crystal & symmetry & case & functional & result \\
\hline
M-yttrium tantalate (11-1) surface & - & O termination above Y & DFT (r2SCAN) & outward displacement of the outermost O atoms relative to the slab centre -0.03 Å \\
Mn1 S6 Te2 (100) surface & #12 & S termination above Te & r²SCAN+rVV10 & outward displacement of the outermost S atoms relative to the slab centre -0.09 Å \\
ZrRuP & Pnma & (001) surface, ending in Ru over P & DFT (r2SCAN) & outward displacement of the outermost Ru atoms relative to the slab centre -0.32 Å \\
As4 Ta5 (100) surface & #87 & As termination above Ta & DFT (r2SCAN) & outward displacement of the outermost As atoms relative to the slab centre -0.04 Å \\
Ge2 Mn1 Zr6 (10-10) surface & #189 & Zr termination above Ge & DFT (r2SCAN) & outward displacement of the outermost Zr atoms relative to the slab centre -0.25 Å \\
lanthanum pentaphosphide (001) surface & #11 & La termination above P & DFT (r2SCAN) & outward displacement of the outermost La atoms relative to the slab centre -1.24 Å \\
beta-bismuth arsenate (101) surface & - & Bi termination above O & DFT (r2SCAN) & outward displacement of the outermost Bi atoms relative to the slab centre -0.21 Å \\
Mn1 Pt4 Zn3 (114) surface & #139 & Mn1 Pt4 Zn3 termination above Mn1 Pt4 Zn3 & DFT (r2SCAN) & outward displacement of the outermost Zn atoms relative to the slab centre 0.07 Å; outward displacement of the outermost Pt atoms relative to the slab centre -0.10 Å; outward displacement of the outermost Mn atoms relative to the slab centre 0.08 Å \\
C2H12F6N2O6P2U2 & P-1 & (011) surface, ending in HF over H and O & r²SCAN+rVV10 & outward displacement of the outermost H atoms relative to the slab centre -0.01 Å; outward displacement of the outermost F atoms relative to the slab centre -0.17 Å \\
calcium ferrite (CaFe$_2$O$_4$) & - & (100)-oriented surface, Ca termination above O & r²SCAN+U & outward displacement of the outermost Ca atoms relative to the slab centre -0.28 Å \\
HfZr3N4 & R-3m & (10-11) surface, ending in half a plane of Zr over N, Zr, N and Hf & DFT (r2SCAN) & outward displacement of the outermost Zr atoms relative to the slab centre -0.22 Å \\
K3 Sb1 Se3 (100) surface & #198 & Se termination above 2 K & r²SCAN+rVV10 & outward displacement of the outermost Se atoms relative to the slab centre 0.05 Å \\
AgIn2SbTe2 & I-4m2 & (116) surface, ending in AgIn2SbTe2 over AgIn2SbTe2 & r²SCAN+rVV10 & outward displacement of the outermost In atoms relative to the slab centre -0.63 Å; outward displacement of the outermost Ag atoms relative to the slab centre -0.69 Å; outward displacement of the outermost Sb atoms relative to the slab centre 0.28 Å \\
Y2Fe2Si2C & C2/m & (001) surface, ending in YSi over Fe & DFT (r2SCAN) & outward displacement of the outermost Si atoms relative to the slab centre -0.03 Å; outward displacement of the outermost Y atoms relative to the slab centre -0.06 Å \\
Cu1 Eu2 O14 S2 Te2 (001) surface & #2 & a half-occupied layer of Cu termination above O & DFT (r2SCAN) & outward displacement of the outermost Cu atoms relative to the slab centre -0.44 Å \\
Mn1 Ni4 (101) surface & #87 & a half-occupied layer of Mn termination above Ni & DFT (r2SCAN) & outward displacement of the outermost Mn atoms relative to the slab centre 0.00 Å \\
(1 0 0) MnC2O4·2H2O surface & #15 & H-terminated, with O beneath & r²SCAN+U+rVV10 & outward displacement of the outermost H atoms relative to the slab centre -0.05 Å \\
Eu4As2O & I4/mmm & (001) surface, ending in Eu over As & r²SCAN+rVV10 & outward displacement of the outermost Eu atoms relative to the slab centre -0.04 Å \\
Gd2S3-type yttrium oxide (102) surface & #62 & Y termination above O, O, Y and 2 O & DFT (r2SCAN) & outward displacement of the outermost Y atoms relative to the slab centre -0.33 Å \\
Mg3 O4 V1 (241) surface & #65 & Mg3 O4 V1 termination above Mg3 O4 V1 & r²SCAN+U & outward displacement of the outermost V atoms relative to the slab centre 0.11 Å \\
Ca1 Zn2 (101) surface & #74 & Ca termination above 2 Zn & DFT (r2SCAN) & outward displacement of the outermost Ca atoms relative to the slab centre -0.21 Å \\
AgMgSn2Te4 & P2/m & (001) surface, ending in half a plane of AgSn over Te & r²SCAN+rVV10 & outward displacement of the outermost Ag atoms relative to the slab centre -2.19 Å; outward displacement of the outermost Sn atoms relative to the slab centre -0.08 Å \\
B2S3 & P21/c & (100) surface, ending in B over 2 S and B & r²SCAN+rVV10 & outward displacement of the outermost B atoms relative to the slab centre -0.07 Å \\
bismuth niobate (100) surface & #15 & a half-occupied layer of Bi termination above O & DFT (r2SCAN) & outward displacement of the outermost Bi atoms relative to the slab centre -0.52 Å \\
berthierite (FeSb$_2$S$_4$) & #62 & (102)-oriented surface, Sb termination above S & DFT (r2SCAN) & outward displacement of the outermost Sb atoms relative to the slab centre -0.06 Å \\
zinc cyanamide (100) surface & #122 & Zn termination above CN$_2$ & DFT (r2SCAN) & outward displacement of the outermost Zn atoms relative to the slab centre -1.04 Å \\
B2 Cu1 O16 S4 (100) surface & #2 & O termination above O & DFT (r2SCAN) & outward displacement of the outermost O atoms relative to the slab centre -0.03 Å \\
MgZn2-type DyOs$_2$ (0001) surface & - & a half-occupied layer of Os termination above Dy & DFT (r2SCAN) & outward displacement of the outermost Os atoms relative to the slab centre -0.42 Å \\
Nd1 Sb1 Sc1 (101) surface & #139 & a half-occupied layer of Sc termination above Nd & r²SCAN+rVV10 & outward displacement of the outermost Sc atoms relative to the slab centre -0.06 Å \\
In2 Pb1 S4 (001) surface & #62 & S termination above PbS & DFT (r2SCAN) & outward displacement of the outermost S atoms relative to the slab centre 0.04 Å \\
Au2 In1 Sn1 (001) surface & #59 & In termination above 2 Au & DFT (r2SCAN) & outward displacement of the outermost In atoms relative to the slab centre -0.14 Å \\
MnCo6Al5 & Cmmm & (010) surface, ending in Co2Al2 over MnCo2Al & DFT (r2SCAN) & outward displacement of the outermost Al atoms relative to the slab centre 0.00 Å; outward displacement of the outermost Co atoms relative to the slab centre -0.01 Å \\